First-principles data

1. V6CoGe (Pm-3, No. 200): DFT (r2SCAN) largest spin moment within a sphere 1.02 μB
2. SrNi3 (Cmcm): DFT (r2SCAN) largest spin moment within a sphere 0.54 μB
3. iron oxyfluoride (Pmn21, No. 31): r2SCAN+U largest spin moment within a sphere 3.86 μB, mean spin splitting in the top 1 eV of filled states 0.067 eV, mean spin splitting in the bottom 1 eV of empty states 0.012 eV, best other order less best altermagnet 17 meV per magnetic atom [experimental value: FeOF (tetragonal, P42/mnm): ordered moment 4.8 μB (for Fe, neutron diffraction)]
4. C9H11ClCu2O10 (Cmcm, No. 63): r2SCAN+rVV10 largest spin moment within a sphere 0.71 μB, mean spin splitting in the top 1 eV of filled states 0.016 eV, mean spin splitting in the bottom 1 eV of empty states 0.005 eV, best other order less best altermagnet -0.1 meV per magnetic atom
5. YCoGa (P-62m): DFT (r2SCAN) largest spin moment within a sphere 1.30 μB, best other order less best altermagnet -3.9 meV per magnetic atom
6. Cs2Ag2NpSe4 (C2/m, No. 12): r2SCAN+rVV10 largest spin moment within a sphere 3.11 μB
7. Li6Mn2O7 (P-1, No. 2): r2SCAN+U largest spin moment within a sphere 2.54 μB
8. Hf5Mn4Cu (P4/mmm, No. 123): DFT (r2SCAN) largest spin moment within a sphere 3.46 μB